Simulation summary

We ran DFT-r2SCAN on Ba4PdAu3 [Pmm2] and found that its L* value is 69, its color coordinate a* is 2, its colour coordinate b* is 6 and its chroma C* is 6.
We ran rVV10 on hexagonal Xe (xenon) [P63/mmc] (at 3 GPa) and found that its softest optical mode frequency at q = 0 (negative if unstable) is 40.68 1/cm.
When CaZrWO6 [P-31c] is calculated with DFT-r2SCAN, the calcium electric field gradient (Vzz) is 0.127 ×10²¹ V/m², the η of the EFG at Ca is 0.00, the modulus of the calcium nuclear quadrupole coupling e²Qq/h is 0.125 MHz, the Ca NQR frequency ν_NQR (highest line) is 0.027 MHz, the zirconium electric field gradient (Vzz) is 5.60 ×10²¹ V/m² and the η of the EFG at Zr is 0.00.
When holes in triclinic TeSe [P1] is calculated with HSE06 + spin-orbit coupling, the S at carrier concentration 1e+18 cm⁻³ and T = 900 K is 590 uV/K, the S at carrier concentration 1e+19 cm⁻³ and T = 900 K is 468 uV/K, the S at carrier concentration 1e+20 cm⁻³ and T = 900 K is 278 uV/K and the S at carrier concentration 1e+21 cm⁻³ and T = 900 K is 109 uV/K.
We ran DFT-PBEsol on monoclinic Hf2Fe7 [C2/m] (+2.25% shear strain between [100] and [010]) and found that its electronic density of states near the Fermi level (within about 0.2 eV) is 0.988 states/eV per atom, its degree of spin polarisation around EF is -21.22 %, its maximum site-projected spin moment is 2.113 μ_B, its total energy per atom referenced to zero strain is 1.170 meV per atom and its shear stress component is 1.293 GPa.
We ran DFT-r2SCAN on a random alloy of Gd1.167Y1.833GaO6 [Cmc21] and found that its formation energy per atom is -3.41 eV per atom.
We ran DFT-PBEsol on monoclinic Ti5O3N4 [C2/m] and found that its bulk elastic modulus is 214 GPa.
We ran DFT-r2SCAN on tetragonal TiAu3Zn2 [P4/mmm] and found that its calculated band gap including spin-orbit coupling is 0.00 eV.
When monoclinic Sm3Co2Ge4 [C2/m] is calculated with PBEsol+DMFT at 600 K with a fixed double counting, paramagnetic (remark: 4f levels left out; 4f moments left out), the gap in the paramagnetic DMFT spectral function is 0.0 eV, the DMFT mass enhancement is 1.28, the DMFT-calculated electronic heat capacity coefficient per f.u. is 16.9 mJ/(mol K²), the instantaneous local moment from dynamical mean-field theory is 1.469 μ_B and the long-lived local magnetic moment (DMFT) is 0.31 μ_B.
When Ti2Ni3CuGa2 [P3m1] is calculated with PET-OMat-S (machine-learned potential), the elastic stiffness constant C44 is 43.15 GPa, the maximum phonon frequency at Γ (simulation cell) is 267.4 1/cm, the Hill-averaged Poisson ratio is 0.329, the longitudinal wave speed cL in a polycrystal is 5.513 km/s, the vt (polycrystal) is 2.784 km/s and the ΘD (elastic) is 389.7 K.
When tetragonal Ti2AgZn [P4mm] is calculated with DFT-r2SCAN, the bulk elastic modulus is 117 GPa.
We ran r²SCAN+rVV10 on triclinic HfZrO4 (110) [baddeleyite (110)]/ScPO4 (110) and found that its work of separation is 0.97 J/m^2, its shortest film–substrate distance is 1.97 Å and its dipole potential step across the interface is -1.35 eV.
When the orthorhombic LiCoB4(121) surface [Pbam] is calculated with DFT-r2SCAN, the WF is 4.42 eV.
When MoAlGe [P3212] is calculated with DFT-r2SCAN, the plasma frequency is 2.75 eV, the Fermi-surface rms average of vF is 2.53 ×10⁵ m/s, the ρ0λ product is 18.2 ×10⁻¹⁶ Ω m², the minimum plasma frequency is 2.32 eV, the maximum plasma frequency is 3.45 eV and the product of bulk resistivity and mean free path (ρ0λ) along the optimal axis is 12.6 ×10⁻¹⁶ Ω m².
When Fm-3m Pt(110) on F-43m GaAs(110) is calculated with r²SCAN+rVV10, the shortest film–substrate distance is 2.36 Å and the dipole potential step across the interface is 0.669 eV.
We ran DFT-r2SCAN on tetragonal BiAlCrO6 [P42nm] (at 600 K) and found that its upper cut-off frequency enclosing 50% of the integrated spectral thermal conductivity κ(ω) for 100 nm grains is 90 1/cm and its upper cut-off frequency enclosing 90% of the integrated spectral thermal conductivity κ(ω) for 100 nm grains is 304 1/cm.